DFT results

trigonal SrAl$_{2}$SiP (P3m1); DFT (r2SCAN); unit cell volume (5 atoms): 109.5 Å³
tetragonal MgYIn$_{2}$O (P4/mmm); DFT (r2SCAN); cell volume V: 109.6 Å³; number of formula units Z: 1
tetragonal K$_{2}$CoSnO$_{4}$ (I$\bar{4}$); r2SCAN+U; unit cell volume: 263.0 Å³; number of formula units Z: 2; volume per atom: 16.44 Å³
cubic Li$_{2}$CdSi (F$\bar{4}$3m); CAM-B3LYP; cell volume V: 253.0 Å³; number of atoms in the cell: 16; volume per atom: 15.81 Å³
cubic FeAl (Pm$\bar{3}$m); AM05; volume of the unit cell (2 atoms): 23.05 Å³
tetragonal KNaLi$_{2}$Se$_{2}$ (P4mm); DFT (r2SCAN); volume of the unit cell (6 atoms): 134.2 Å³
tetragonal CaCuSnO$_{4}$ (I4mm); PBE+D3(BJ); cell volume (14 atoms): 170.1 Å³
tetragonal Sc$_{4}$HO$_{2}$ (P$\bar{4}$2m); r2SCAN+rVV10; volume of the conventional unit cell (Z = 1): 111.6 Å³
Y2CuS2Te2O14 (P-1); SevenNet-l3i5 (machine-learned potential); volume of the unit cell: 290.2 Å³; number of formula units Z: 1; volume per atom: 13.82 Å³
L-SbOF (Pnma); r2SCAN+D4; volume of the unit cell: 202.8 Å³; number of formula units Z: 4; volume per atom: 16.90 Å³
Pd3PtGa4 (R3); DFT (r2SCAN); cell volume V (hexagonal axes, Z = 3): 354.5 Å³
hexagonal TiAuAl (P6$_{3}$/mmc); r2SCAN+rVV10; volume of the unit cell: 97.32 Å³; number of formula units Z: 2